MACE-MPA-0 (machine-learned potential) predicts that Bi2Fe2LiNa (space group P4mm) has a volume of the conventional unit cell of 134.4 Å³, a number of atoms in the cell of 6 and a volume per atom of 22.41 Å³.

PBE predicts that TiAs (space group Fm-3m) has a volume of the conventional unit cell (8 atoms) of 139.8 Å³.

HSE06 predicts that Cu3Pt (space group R-3m) has a volume of the conventional unit cell (hexagonal axes, Z = 3) of 156.1 Å³.

PET-OMAD-S (machine-learned potential) gives Mo2Ta (space group Fmmm) a volume of the conventional unit cell (Z = 4) of 192.2 Å³.

r²SCAN gives Zn5PdMg2 (space group I4/mmm) a volume of the conventional unit cell (16 atoms) of 243.5 Å³.

MACE-MPA-0 (machine-learned potential) gives WTaC2 (space group P4/mmm) a volume of the conventional unit cell (Z = 1) of 43.20 Å³.

r2SCAN+rVV10 gives TaRbCl6 (space group R-3) a volume of the conventional unit cell (hexagonal axes) of 643.9 Å³ and a number of atoms in the cell of 24.

r²SCAN gives tetragonal palladium sulfide a volume of the conventional unit cell of 278.1 Å³ and a number of formula units Z of 8.

r²SCAN predicts that Fe(CN)2 (space group P-31m) has a volume of the conventional unit cell (Z = 3) of 192.2 Å³.

OFR2 predicts that Cd2MgO3 (space group P3m1) has a volume of the conventional unit cell (12 atoms) of 177.4 Å³ and a volume per atom of 14.78 Å³.

MACE-MPA-0 (machine-learned potential) gives Ni5PdSi3 (space group Amm2) a volume of the conventional unit cell (Z = 2) of 209.2 Å³.

PBE predicts that AgSbSeTe (space group P3m1) has a volume of the conventional unit cell of 107.5 Å³, a number of atoms in the cell of 4 and a volume per atom of 26.89 Å³.

OFR2 predicts that AgLa2Y (space group P4/mmm) has a volume of the conventional unit cell (Z = 1) of 118.3 Å³.

SevenNet-0 (machine-learned potential) predicts that Ta3CN2 (space group Ima2) has a volume of the conventional unit cell of 283.0 Å³, a number of atoms in the cell of 24 and a volume per atom of 11.79 Å³.

r²SCAN predicts that TiVCu4Zn2 (space group P4/mmm) has a volume of the conventional unit cell of 102.9 Å³, a number of atoms in the cell of 8 and a volume per atom of 12.86 Å³.

r²SCAN gives Ag2CaS2 (space group P-3m1) a volume of the conventional unit cell of 103.7 Å³ and a number of atoms in the cell of 5.